Calculated properties

## TiWCoNi (Pmmm)
MACE-MPA-0 (machine-learned potential) results
unit cell volume (4 atoms): 52.78 Å³

## Ta2TcRhAs2 (P21/m)
DFT (PBEsol) results
unit cell volume: 181.9 Å³
number of formula units Z: 2